Simulation summary

r2SCAN+U run on Co1 La3 O6 (Cmc2₁), temperature: 300 K finished: third-order anharmonic force in classically sampled thermal configurations as a percent of the harmonic force = 18, four-phonon scattering as a percentage of all scattering of heat-carrying phonons = 6, percentage contribution of tunneling to thermal conductivity = 13
r2SCAN+rVV10 run on As3 La1 Mg3 (R-3), temperature: 300 K finished: phonon frequency below which 50% of the heat is carried for a grain size of 100 nm = 57 1/cm, phonon frequency below which 90% of the heat is carried for a grain size of 100 nm = 125 1/cm
r2SCAN run on Ag1 Al4 Ca2 Pd3 (P-4m2) finished: calculated bandgap = 0.00 eV
HSE06 + spin-orbit coupling run on B1 Cs1 Na2 O3 (Pmmn), conduction electrons finished: maximum power factor divided by relaxation time at 300 K = 2.8 ×10¹⁰ W/(m K² s), maximum power factor divided by relaxation time at 600 K = 7.8 ×10¹⁰ W/(m K² s), maximum power factor divided by relaxation time at 900 K = 14 ×10¹⁰ W/(m K² s)